TM gives trigonal V2Ta in P-3m1, #164 a cell volume V of 44.84 Å³ and a number of formula units Z of 1.